First-principles data

When intermetallic ZnAl3 (Pm-3m, no. 221) is calculated with r²SCAN, the total magnetic moment per formula unit is 0.00 μ_B.

We ran r2SCAN+rVV10 on Sc2GeSe (P4/mmm, no. 123) and found that its total magnetic moment per formula unit is 0.00 μ_B.

We ran r²SCAN on the europium magnesium hydride Eu2MgH6 (P-3m1, no. 164) and found that its total magnetic moment per formula unit is 14.00 μ_B.

When intermetallic Co4Ni2Pt3 (C2/m, no. 12) is calculated with SOGGA11 (remark: another spin order may be lower), the total magnetic moment per formula unit is 9.29 μ_B.

We ran HSE on lithiophilite (lithium manganese(II) phosphate) (remark: not the ground state) and found that its total magnetic moment per formula unit is 5.00 μ_B.

We ran GGA-PBEsol on the calcium chromium fluoride CaCrF5 (Immm, no. 71) (remark: doubtful: it relaxed to a cell whose proportions differ from the given one's by over 8%) and found that its total magnetic moment per formula unit is 0.00 μ_B.

We ran rMS-RPBEl on the tantalum palladium nickel germanide TaPdNi2Ge2 (P4mm, no. 99) (remark: another spin order may be lower) and found that its total magnetic moment per formula unit is 0.64 μ_B.

When bixbyite lutetium sesquioxide is calculated with r2SCANh, the total magnetic moment per formula unit is 0.00 μ_B.

When CaLaY3Si3O13 (P6_3, no. 173) is calculated with r²SCAN, the total magnetic moment per formula unit is 0.00 μ_B.

We ran r2SCAN+rVV10 on NaCaSn3GeAs4 (R-3m, no. 166) and found that its total magnetic moment per formula unit is 0.00 μ_B.

We ran HSE06+D3 on Sc4Sn7Sb4S24 (C2/m) and found that its total magnetic moment per formula unit is 0.00 μ_B.

We ran r2SCAN+U on trivanadium heptaoxide (I4/mmm, no. 139) and found that its total magnetic moment per formula unit is 1.0 μ_B.

When C4N5S3 (P-1, no. 2) is calculated with r2SCAN+rVV10, the total magnetic moment per formula unit is 0.00 μ_B.

We ran r²SCAN on AgCd2GaTe4 (I-42m) and found that its total magnetic moment per formula unit is 0.00 μ_B.

We ran r²SCAN on YMoO3 (Pnma) and found that its total magnetic moment per formula unit is 0.00 μ_B.

When spinel trigermanium tetranitride is calculated with r²SCAN, the total magnetic moment per formula unit is 0.00 μ_B.